First-principles data

| crystal | symmetry | theory | result |
|---|---|---|---|
| Fe-Co-Pt-Ni compound Fe₂Co₂PtNi | P3̄m1, #164 | EAM (force field) | volume of the unit cell 68.53 Å³; number of atoms in the cell 6 |
| V-Pd-Ga compound VPdGa₂ | P4/mmm, #123 | DFT-PBEsol | cell volume V 55.75 Å³; number of formula units Z 1; volume per atom 13.94 Å³ |
| Ni₂Al₂O₉As₂ | P1̄, #2 | r2SCAN+U | cell volume 333.0 Å³; number of formula units Z 2 |
| BaTeO3 | P21/m | DFT-r2SCAN | unit cell volume (Z = 2) 187.7 Å³; volume per atom 18.77 Å³ |
| BaIr | Cmcm | DFT-r2SCAN | unit cell volume 247.7 Å³; number of formula units Z 4 |
| Al₂Cd₃SiO₈ | Cm, #8 | DFT (LDA) | unit cell volume (Z = 2) 306.7 Å³; volume per atom 10.95 Å³ |
| NbV₅C₂N₄ | Amm2, #38 | DFT-r2SCAN | unit cell volume (Z = 2) 232.0 Å³ |
| calcium tantalum tin oxide Ca₂TaSnO₆ | R3, #146 | MACE-MPA-0 (machine-learned potential) | cell volume (hexagonal axes) 425.0 Å³; number of atoms in the cell 30 |
| ZrLiSbS₄ | Imma, #74 | DFT-r2SCAN | cell volume V 646.0 Å³; number of formula units Z 4 |
| lanthanum yttrium aluminum oxide La₂YAlO₆ | P4/mmm, #123 | DFT-PBEsol | volume of the unit cell (Z = 1) 132.1 Å³ |
| SiSn | R3̄m, #166 | SevenNet-0 (machine-learned potential) | unit cell volume (hexagonal axes) 331.6 Å³; number of atoms in the cell 12 |
| ZnNbF6 | Immm | PET-MAD-S 1.6 (machine-learned potential) | volume of the conventional unit cell 254.2 Å³; number of atoms in the cell 16 |